Simulation summary

Calculations on InGaSe3 [C2/m, no. 12] with r²SCAN+rVV10 shifted to the HSE06 gap yield a n (λ = 589 nm, E at 4° to a) of 3.02, a refractive index at 589 nm for light polarized along b of 3.23 and a refractive index (589 nm, nearly ⊥ ab plane) of 3.59.
Calculations on holes in InSe [I4/mmm] with r²SCAN+SOC (remark: The undoped crystal's own electrons and holes change the coefficient by 10 μV/K or more up to 10²⁰ per cm³ at 300 K, up to 10²⁰ at 600 K and up to 10²⁰ at 900 K, and the second set's often at heavier doping and lower temperature too. Those values, of which some even have their sign reversed, hang on the overlap, and on giving electrons and holes the same relaxation time. r2SCAN can close a real gap. HSE06 gives these bands a gap of 0.13 eV) yield a Seebeck coefficient at 600 K and a carrier concentration of 1e+18 cm⁻³ of -19 μV/K, a Seebeck coefficient at 600 K and a carrier concentration of 1e+19 cm⁻³ of -12 μV/K, a Seebeck coefficient at 600 K and a carrier concentration of 1e+20 cm⁻³ of 54 μV/K and a Seebeck coefficient at 600 K and a carrier concentration of 1e+21 cm⁻³ of 74 μV/K.
With SevenNet-0 (machine-learned potential), we obtain for Ni3In4Sn [P4mm, no. 99] (+0.75% axial strain in the [110] direction) a strain energy of 0.154 meV/atom and a stress along the uniaxial loading direction (positive for tension) of 0.350 GPa.
With r²SCAN+rVV10, we obtain for Rb2Ag2PuSe4 [C2/m, no. 12] a me* (DOS) of 8.5 mₑ, an effective density of states in the conduction band at 300 K of 6.2e+20 cm⁻³, an energy difference from the first conduction band to the next with the same spin of 0.08 eV, a hole effective mass of 1.2 mₑ, a valence-band density-of-states effective mass of 2.4 mₑ and a valence-band effective DOS at 300 K of 9.6e+19 cm⁻³.